Simulation summary

Task: estimate the r²SCAN result for Rb3IrF7 (Cm, No. 8).
Answer: TC 0.40 K, MFA critical temperature Tc 0.72 K, Weiss temperature 0.72 K, magnon bandwidth 0.92 meV, magnon stiffness constant D 1.1 meV Å² and exchange stiffness A 0.00 pJ/m

Task: estimate the r²SCAN result for RbRu2O8 (R-3m, No. 166).
Answer: TC 85 K, MFA critical temperature Tc 110 K, Weiss temperature 110 K and magnon bandwidth 179 meV